First-principles data

[r2SCAN] Cd1 O2 Se2 Zn3 [C2] (remark: doubtful): orientationally averaged electronic relative permittivity εr,∞ = 6.385, mean long-wavelength refractive index = 2.527
[r2SCAN] C4 Ta3 Ti1 [Pm-3m]: Ti 3d PDOS at EF (states/eV/Ti atom) = 0.53, Ta 5d PDOS at EF (states/eV/Ta atom) = 0.38, C 2p PDOS at EF (states/eV/C atom) = 0.13
[r2SCAN] Al8 Ir2 Rh1 [Immm]: unscreened Drude ħω_p = 3.69 eV, smallest principal Drude plasma energy ħω_p = 3.08 eV, lowest plasmon energy = 19.08 eV, solar absorptance at zero transmittance = 47 %, light transmittance τv of a 10 nm layer = 32 %, bandwidth of hyperbolic dispersion = 0.00 eV
[r2SCAN] Ca5 Pt2 Sn1 [I4/mcm]: Vzz at the Sn nucleus = 1.49 ×10²¹ V/m², EFG asymmetry parameter η at the Sn site = 0.00
[PET-OMat-S (machine-learned potential)] Al2 Pt4 Ti1 Y1 [P-6m2]: bulk modulus K = 144 GPa
[PBEsol] Mg1 Mo1 Zr2 [P4/mmm], +2.25% [001] uniaxial strain: density of electronic states g(E) within roughly 0.2 eV on either side of the Fermi level = 0.994 states/eV per atom, Fermi velocity averaged over the Fermi surface = 3.063 10⁵ m/s, E(ε) − E(0) = 1.538 meV/atom, uniaxial normal stress (compression negative) = 1.000 GPa
[r2SCAN] Ag1 Dy1 Se2 [I41md]: hole effective mass in the ab plane = 0.34 mₑ, hole effective mass along the c axis = 3.5 mₑ
[r2SCANh] Nb1 O6 Sr2 Y1 [P21/c]: optical dielectric constant = 4.03, minimum optical phonon frequency at q = 0 = 93 cm⁻¹, highest phonon frequency at Γ with the non-analytical term correction = 795 cm⁻¹
[r2SCAN] FeSbTe [P21/c]: Vzz at the Fe nucleus = -8.30 ×10²¹ V/m², EFG asymmetry parameter η at the Fe site = 0.58, Vzz at the Sb nucleus = 28.8 ×10²¹ V/m², EFG asymmetry parameter η at the Sb site = 0.59, Sb quadrupolar coupling constant CQ (absolute value) = 378 MHz, Sb NQR frequency ν_NQR (highest line) = 107 MHz
[r2SCAN] Ag2 Al1 Ca2 [C2/m]: CIE 1976 lightness = 86, redness (a*) = 1, CIELAB yellow-blue coordinate b* = 1, CIELAB chroma C* = 2
[rVV10] (100)-oriented Mg3 O4 Zn1 surface [P4/nmm], film thickness 6.0 Å (remark: doubtful: it includes the strain energy of another functional's geometry): surface formation energy = 2.2 J m⁻²
[r2SCAN with HSE06 band edges] Cu2 O14 Sr9 Zn4 [C2/m], Cu-on-Zn antisite (Cu_Zn), site multiplicity 4, Wyckoff letter i, coordinates 0.4, 0, 0.46 (remark: further charges may be stable): zero-phonon line (ZPL) for hole capture at q = -1 = 2.12 eV
[r2SCAN] CaBi2ZrO6 [R3] (remark: signs depend on the cell's orientation): r33 = -12.9 pm/V, r13 = -11.4 pm/V, r51 = -9.53 pm/V, r22 = -6.43 pm/V, r41 = -4.13 pm/V, r11 = -3.70 pm/V
[r2SCAN+U] Fe1 O6 Sc2 Y1 [Ibca]: magnetic moment per atom = 0.0 μ_B/atom
[r2SCAN+rVV10] K2PtS2(011) (Immm)/InP(110) (F-43m) interface: work per unit area to separate the interface into two free surfaces = 0.340 J m⁻², minimum distance across the interface d_min = 2.89 Å, interfacial dipole = -1.34 eV
[r2SCAN] Ba1 O9 Si4 [P321]: percent change in lattice parameter a per 1% change in volume = 0.34, percentage change in lattice constant c for a volume change of 1% = 0.31
[r2SCAN with spin–orbit coupling] Al7 B1 N8 [Cm], electrons: S (900 K, doping 1e+18 cm⁻³) = -550 μV/K, S (900 K, doping 1e+19 cm⁻³) = -354 μV/K, S (900 K, doping 1e+20 cm⁻³) = -174 μV/K, S (900 K, doping 1e+21 cm⁻³) = -68 μV/K
[r2SCAN+rVV10] Br1 Cl3 Cs2 Hg1 [Immm]: Vzz at the Cs nucleus = -2.11 ×10²¹ V/m², EFG asymmetry parameter η at the Cs site = 0.21, Cs quadrupolar coupling constant CQ (absolute value) = 0.175 MHz, Cs NQR frequency ν_NQR (highest line) = 0.037 MHz, Vzz at the Br nucleus = 31.7 ×10²¹ V/m², EFG asymmetry parameter η at the Br site = 0.07
[r2SCAN+rVV10] PtO2(010) (Pnnm)/CaF2(110) (Fm-3m) interface: work per unit area to separate the interface into two free surfaces = 0.35 J m⁻², minimum distance across the interface d_min = 2.51 Å, interfacial dipole = 0.16 eV
[r2SCAN] Ni2 Pd1 V1 [I4/mmm]: modulus of elasticity in shear = 88.4 GPa, Young modulus = 233 GPa, Poisson's ratio = 0.32, mass density = 9.43 g/cc, bulk modulus under hydrostatic loading = 214 GPa, elastic anisotropy (universal index) = 1.2
[HSE06] (101)-oriented Cu2 Ga1 In1 Te4 surface [I-42m], top layer In, then Te, from the bulk band edges: conduction band minimum below the vacuum level = 4.2 eV
[r2SCAN] Sc3Si5 deposited on Si(110), with Se segregation: specific interface energy γi = 0.35 J m⁻²
[r2SCAN with HSE06 band edges] Ca1 Ge1 Li2 O4 [I-42m], substitutional Ni on the Li site (Ni_Li): zero-phonon line (ZPL) for hole capture at q = 0 = 3.56 eV, lattice relaxation energy for hole capture by the 0 charge state = 1.12 eV, ⟨ħω⟩ (h⁺ capture, initial q = 0) = 58 meV, S (Huang–Rhys, lower bound) for h⁺ capture at q = 0 = 19.2, classical activation barrier to radiationless hole capture at a centre of charge 0 = 1.34 eV, emission maximum assuming radiative hole capture by a center of charge 0 = 2.44 eV
[r2SCAN] SrCu5In2 [Immm]: ε2^inter(0.5 eV) = 85, ε2^inter(0.75 eV) = 59, ε2^inter(1 eV) = 48, ε2^inter(1.25 eV) = 32, ε2^inter(1.5 eV) = 20, ε2^inter(2 eV) = 9.7
[r2SCAN] In4 La1 Pt2 Sr1 [Amm2]: Sr 4d PDOS at EF (states/eV/Sr atom) = 0.43, La 5d PDOS at EF (states/eV/La atom) = 1.01, La 4f PDOS at EF (states/eV/La atom) = 0.082, Pt 5d PDOS at EF (states/eV/Pt atom) = 0.18, In 5s PDOS at EF (states/eV/In atom) = 0.070, In 5p PDOS at EF (states/eV/In atom) = 0.51
[r2SCAN] Mg2ZnN2 [I4/mmm], -2.4% biaxial strain in the (100) plane: unit cell dimension c = 11.87 Å, mass density = 4.154 g/cc, avg. NN distance rNN = 1.919 Å, shortest N–neighbor distance in the first coordination shell = 1.805 Å, maximum distance from N to its first-shell neighbors = 1.805 Å, ε⊥ (normal to the (100) plane) = 0.660 %
[MACE-MPA-0 (machine-learned potential)] Sc3Sn [Pm-3m]: modulus of rigidity (Hill average) = 34.12 GPa, Hill-averaged Young's modulus = 86.49 GPa, second-order elastic constant C11 = 92.40 GPa, second-order elastic constant C12 = 46.85 GPa, second-order elastic constant C44 = 44.73 GPa, Voigt-Reuss-Hill Poisson ratio ν_VRH = 0.268
[r2SCAN] Sc15MoC8 [P3m1]: V/N = 17 Å3/atom
[r2SCAN with spin–orbit coupling] MnIr2Zn [Fm-3m]: anisotropy constant K = 20.2 MJ/m³, MCA energy = 6.9 meV per magnetic atom
[vdW-DF-cx] Ir2 Ni1 Pt1 [I-4m2], under biaxial strain of +0.75% in the (001) plane: V/N = 14 Å3/atom
[r2SCAN] Ca3RuO6 [P21/c], at 600 K: phonon thermal conductivity = 1.8 W/(m·K), lattice thermal conductivity without isotope scattering = 1.8 W/(m·K), lattice thermal conductivity κL for 100 nm grains = 1.7 W/(m·K), phonon thermal diffusivity = 0.60 mm²/s, CV per unit volume = 3.08 MJ/(m³ K), heat-capacity-weighted anharmonic linewidth (% of frequency) = 7.5
[r2SCAN] Mo4 Nb2 Ta1 W2 [C2/m]: reflectance at 450 nm = 58 %, reflectance at 550 nm = 57 %, reflectance at 633 nm = 60 %, reflectance at 650 nm = 61 %